First-principles data

Crystal; Space group; Method; Remark; Result
YMnRh; Imma; r²SCAN; -; magnetic moment 0.00 μB/formula unit
ScMg2; P6/mmm; r²SCAN; -; magnetic moment per formula unit 0.57 μB
LiFeS₂; No. 33; PBE; -; net magnetic moment 0.00 μB per formula unit
B2 FeCo; No. 221; WC; -; total magnetic moment 4.55 μB/formula unit
Fr₂ScInCl₆; No. 225; HSEsol; -; magnetic moment per formula unit 0.00 μB
ZnWO4; P2/c; r²SCANh; -; magnetic moment 0.00 μB/formula unit
Hf₆CrAl₂; No. 189; r²SCAN; -; net moment 0.00 μB/formula unit
SrMnSbF; No. 129; PBEsol; -; magnetic moment 0.00 μB/formula unit
KMg₄P₃; No. 166; r²SCAN+rVV10; -; net magnetic moment 0.00 μB per formula unit
Cu₂Si₂O₅; No. 63; r²SCAN; -; magnetic moment 0.00 μB per formula unit
TlSnNb2S4; P-3m1; r²SCAN+rVV10; -; total magnetic moment per formula unit 0.00 Bohr magnetons
LaZn₂; No. 74; r²SCAN; -; net moment per formula unit 0.00 μB
Pd₂CuCd; No. 139; r²SCAN; -; total magnetic moment per formula unit 0.00 μB
hexagonal BaVS₃; -; r²SCAN+rVV10; -; net magnetic moment 0.99 μB per formula unit
ZrNbVN₃; No. 44; rSCAN; another spin order may be lower; magnetic moment 1.69 μB per formula unit
Na₆NiO₄; No. 9; r²SCAN+U; the magnetic order is undecided; net magnetic moment 2.00 μB per formula unit
L11 NiCu; R-3m; r²SCAN+rVV10; doubtful; magnetic moment per formula unit 0.25 μB
MnSn₂; No. 140; PBEsol; other calculations of this phase find no net moment; magnetic moment 2.03 μB/formula unit
Ag₂Bi₆Te₅S₅; No. 6; PBE; -; magnetic moment 0.00 μB per formula unit
Cs2Rb2RhO4; Cm; PBEsol+SOC; another spin order may be lower; net moment per formula unit 2.98 μB
Cu₂InAlSe₃S; No. 1; r²SCAN; -; total spin moment 0.00 μB per formula unit
TaMoO₄; No. 13; r²SCAN; -; total spin moment 0.00 μB per formula unit
Eu₃TiPt₄; No. 123; PBEsol; another spin order may be lower; total magnetic moment 20.50 μB per formula unit
BaIn₂Pb₂; No. 12; r²SCAN; -; magnetic moment 0.00 μB per formula unit
YbMg₅Pd; No. 63; r²SCAN; -; magnetic moment 0.00 μB/formula unit
Li₂Pd₂Si; No. 139; r²SCAN+rVV10; -; total spin moment 0.00 μB per formula unit
Sr₄GeI₄; No. 12; r²SCAN+rVV10; -; total magnetic moment per formula unit 0.00 Bohr magnetons
Mn2Fe2NiZn; P4/nmm; r²SCAN; -; net moment per formula unit 0.00 μB
Fe₁₂Co₁₀ZnB₆; No. 225; PBE; another spin order may be lower; net magnetic moment 37.1 μB per formula unit
Mg₂Cd₃S₅; No. 44; r²SCAN+rVV10; -; net magnetic moment 0.00 μB/formula unit
BaTa2O6; C2/m; PBE; -; net magnetic moment 0.00 μB per formula unit
PaNiOs; Imma; r²SCAN; -; total magnetic moment per formula unit 0.00 μB